DFT results

* Ag3PdNi intermetallic (space group P2/m): PBEsol (remark: doubtful) spin polarisation near the Fermi level -14.02 %
* MnGa2Sn6 intermetallic (space group P-62m): LAK (remark: not the ground state; doubtful) spin polarisation near the Fermi level -25.07 %
* TaMn2Ge (tantalum manganese germanide) (space group P4/mmm): LDA (remark: doubtful: the average over energy may be far from the value at the Fermi level itself, and can even change the other way) spin polarisation near the Fermi level -35.56 %
* Cs2KVCl6 (cesium potassium vanadium chloride) (space group Fm-3m), Cr substituting for vanadium, on 1 of 4 sublattice sites: PBEsol spin polarisation near the Fermi level 100 %, net spin moment of the cell 9 μB, largest spin moment on one atom 2.812 μB
* RbPrSe2 (rubidium praseodymium selenide) (space group R-3m), at a pressure of 1.5 GPa: r2SCAN spin polarisation near the Fermi level 100 %
* Zr4CrN5 (zirconium chromium nitride) (space group R-3m), under uniaxial strain of +3.6% in the [0001] direction: PBEsol spin polarisation near the Fermi level -16.83 %, uniaxial stress, positive in tension 11.49 GPa
* MnAuZn6 (space group P4/mmm): r2SCAN (remark: doubtful) spin polarisation near the Fermi level -28.18 %
* Fr2CuF6 (francium copper fluoride) (space group Fm-3m), Cl substituting for F, on 1 of 24 sublattice sites: r2SCAN+rVV10 spin polarisation near the Fermi level 87.69 %, net spin moment of the cell 4 μB, largest spin moment on one atom 0.586 μB